DFT results

At the r²SCAN level, BeAs2 (C2/c) shows an average on-site IFC (Be) of 141 N/m and an average on-site IFC (As) of 188 N/m.
According to r2SCAN+U, beta-LiVO(PO4) has an average on-site IFC (Li) of 48 N/m, an average on-site IFC (V) of 514 N/m, an average on-site IFC (P) of 984 N/m and an average on-site IFC (O) of 335 N/m.
According to r²SCAN, Ba3Rh2ZrO9 (P6_3/mmc) has an average on-site IFC (Ba) of 81 N/m, an average on-site IFC (Rh) of 549 N/m, an average on-site IFC (Zr) of 290 N/m and an average on-site IFC (O) of 164 N/m.
At the r2SCAN+rVV10 level, Th3Bi4 (I-43d) shows an average on-site IFC (Th) of 108 N/m and an average on-site IFC (Bi) of 101 N/m.
At the r²SCAN level, Na3RhH6 (Pnma) shows an average on-site IFC (Na) of 40 N/m, an average on-site IFC (Rh) of 462 N/m and an average on-site IFC (H) of 83 N/m.
At the r²SCAN level, NaNbSe2 (P6_3/mmc) shows an average on-site IFC (Na) of 42 N/m, an average on-site IFC (Nb) of 260 N/m and an average on-site IFC (Se) of 156 N/m.
According to r2SCAN+rVV10, ordered KTe0.5S1.5 (P2_1/c) has an average on-site IFC (K) of 36 N/m, an average on-site IFC (Te) of 221 N/m and an average on-site IFC (S) of 95 N/m.
According to r²SCAN, Ba2SrF8 (C2/m) has an average on-site IFC (Ba) of 104 N/m, an average on-site IFC (Sr) of 94 N/m and an average on-site IFC (F) of 60 N/m.
According to r2SCAN+rVV10, BaAgScSe3 (Cmcm) has an average on-site IFC (Ag) of 81 N/m, an average on-site IFC (Ba) of 62 N/m, an average on-site IFC (Sc) of 75 N/m and an average on-site IFC (Se) of 96 N/m.
At the r²SCAN level, ordered AgGa0.5Al0.5S2 (I-4) shows an average on-site IFC (Ag) of 45 N/m, an average on-site IFC (Ga) of 180 N/m, an average on-site IFC (Al) of 200 N/m and an average on-site IFC (S) of 152 N/m.
According to r²SCAN, Sr2CdUO6 (P2_1/c) has an average on-site IFC (Sr) of 106 N/m, an average on-site IFC (Cd) of 134 N/m, an average on-site IFC (U) of 674 N/m and an average on-site IFC (O) of 142 N/m.
According to r2SCAN+U, Ca2CoF6 (P21/c) has an average on-site IFC (Ca) of 140 N/m, an average on-site IFC (Co) of 243 N/m and an average on-site IFC (F) of 96 N/m.
At the r²SCAN level, TiPtSi (Pnma) shows an average on-site IFC (Ti) of 149 N/m, an average on-site IFC (Pt) of 207 N/m and an average on-site IFC (Si) of 214 N/m.
According to r²SCAN, post-perovskite CaSnO3 has an average on-site IFC (Ca) of 135 N/m, an average on-site IFC (Sn) of 413 N/m and an average on-site IFC (O) of 190 N/m.
At the r²SCAN level, Ba3Sn2 (P4_32_12) shows an average on-site IFC (Ba) of 44 N/m and an average on-site IFC (Sn) of 59 N/m.
According to r²SCAN, L12 LaPd3 (Pm-3m) has an average on-site IFC (La) of 118 N/m and an average on-site IFC (Pd) of 74 N/m.